First-principles data

We ran RPBE on the monoclinic Sc11Ni8Bi11 (010) surface (C2) and found that its energy of carbon adsorption with the revised Perdew–Burke–Ernzerhof (RPBE) functional is 2.51 eV.